DFT results

| Compound | Space group | Method | Result |
|---|---|---|---|
| cubic N₄Pa₂Ra | No. 227 | DFT-r2SCAN | first-neighbor distance r(Pa–N) 2.32 Å; first-neighbor distance r(Ra–N) 2.70 Å |
| Ba2Zn3Ga2 | C2/m | DFT-r2SCAN | E_form -0.32 eV atom⁻¹ |